DFT results

Mg2AsN3 (Cmc21, No. 36) by r²SCAN shifted to the HSE06 gap => refractive index na at 589 nm 2.11, refractive index for 589 nm light polarised parallel to the b-axis 2.09, refractive index at 589 nm for light polarized along c 2.13
gallium(III) sulfide (I41md, No. 109) by PBEsol => static dielectric constant 8; vs expt.: Ga2S3 (γ, F-43m): static permittivity 7.5 (298 K, infrared reflectivity)
Co3Ag4Cu5 (P3m1, No. 156) by HSE12s => computed bandgap energy 0.0 eV
Hf4Cu2In5 (P2/m, No. 10) by r2SCAN => total spin magnetization with SOC 0.72 μB per formula unit
YCuAsO (P4/nmm, No. 129) by r2SCAN => G-modulus 34 GPa, tensile modulus 90 GPa
La2CuGa3 (P-6m2, No. 187) by r2SCAN => reflectivity (450 nm) 42 %, reflectivity (550 nm) 47 %, reflectivity (633 nm) 50 %, reflectivity (650 nm) 52 %
Ag2CoSiTe4 (I-42m, No. 121), under biaxial strain of +0.8% in the (001) plane by PBEsol => density of states N(E) averaged over approximately EF ± 0.2 eV 0.700 states/eV per atom, spin polarisation near the Fermi level -29.61 %, maximum atom-resolved spin moment 1.415 Bohr magnetons, E(ε) − E(0) 0.488 meV per atom, ⟨σ∥⟩ (tension positive) 0.305 GPa
Ce9Cu2O20 (I41/a, No. 88) by r²SCAN+U => enthalpy of formation -3.4 eV per atom